Simulation summary

Within PBEsol+U, LaCuO3 in R-3c (remark: without LO-TO splitting) is found to have a top optical phonon of 569 cm⁻¹.
Sr3CdIrO6 in R-3c was studied in r²SCAN (remark: without LO-TO splitting), where its top optical phonon equals 610 cm⁻¹.
Within rigid-ion Morse (force field), Mg4SnGeO8 in P3m1 (remark: without LO-TO splitting) is found to have a top optical phonon of 880 cm⁻¹.
Within SevenNet-0 (machine-learned potential), Sr3Bi2O in Cmcm (remark: without LO-TO splitting) is found to have a top optical phonon of 335 cm⁻¹.
Within r²SCAN, BaPtGe in P2_13 (remark: without LO-TO splitting) is found to have a top optical phonon of 231 cm⁻¹.
Within r2SCAN+rVV10, BaLaAuSe3 in Cmcm (remark: without LO-TO splitting) is found to have a top optical phonon of 174 cm⁻¹.
Within r²SCAN, CsInS2 in C2/c (on the lattice of CsGaS2) (remark: without LO-TO splitting) is found to have a top optical phonon of 362 cm⁻¹.
Within r²SCAN, Sc2InAlN4 in P3m1 (at 8 gigapascals) (remark: without LO-TO splitting) is found to have a top optical phonon of 777 cm⁻¹.
Ba2LaTaO6 in R-3 (+1.2% (10-10) biaxial strain) was studied in HSE06 (remark: without LO-TO splitting), where its top optical phonon equals 785 cm⁻¹.
antimony sulfide iodide (SbSI) in Pnma was studied in r2SCAN+rVV10 (remark: has imaginary modes; without LO-TO splitting), where its top optical phonon equals 320 cm⁻¹.
PtAu3 in P4/mmm was studied in PBEsol (remark: without LO-TO splitting), where its top optical phonon equals 167 cm⁻¹.
Within PBEsol, Ti2ZnN MAX phase ([1-100] axis strained uniaxially by +1.2%) (remark: without LO-TO splitting) is found to have a top optical phonon of 634 cm⁻¹.
NbPtSi2 in P4/nmm was studied in PBEsol (remark: without LO-TO splitting), where its top optical phonon equals 360 cm⁻¹.
Within PBEsol, ScPd8 in I4/mmm (remark: without LO-TO splitting) is found to have a top optical phonon of 224 cm⁻¹.
NaICl in P1 was studied in r²SCAN (remark: without LO-TO splitting), where its top optical phonon equals 284 cm⁻¹.
HgSnSe in P3m1 was studied in r2SCAN+rVV10 (remark: without LO-TO splitting), where its top optical phonon equals 131 cm⁻¹.